Computed values

Q: What does r2SCAN meta-GGA give for Sr3Au2Ge2 (#12)?
A: The formation energy per atom is -0.7 eV per atom.

Task: estimate the r2SCAN meta-GGA result for LiSr3AuO6 (R-3c).
Answer: formation energy per atom -2.1 eV per atom

Task: estimate the r2SCAN meta-GGA result for Pd8AgSi2 (#71).
Answer: formation energy per atom -0.4 eV per atom

Q: What does r2SCAN meta-GGA give for YPt2Al5 (#71)?
A: The formation energy per atom is -0.9 eV per atom.

Q: What does PET-OMat-S (machine-learned potential) give for PtAuAl2 (#14)?
A: The formation energy per atom is -0.7 eV per atom.

Task: estimate the r2SCAN+rVV10 result for lithium tellurate (Li2TeO4) (#91).
Answer: formation energy per atom -1.7 eV per atom

Task: estimate the r2SCAN meta-GGA result for YGa3Al2 (#15).
Answer: formation energy per atom -0.3 eV per atom

Q: What does DFT-LDA give for NbWSi3C5 (P3m1) (remark: doubtful: it includes the strain energy of another functional's geometry)?
A: The formation energy per atom is 0.1 eV per atom.